## rhombohedral Ba3(BO3)2 [R-3c]
r²SCAN results
cell volume (hexagonal axes): 1061 Å³
number of atoms in the cell: 66
volume per atom: 16.07 Å³

## cubic Cs2Pt [Fm-3m]
GGA-PBEsol results
cell volume: 504.4 Å³
number of atoms in the cell: 12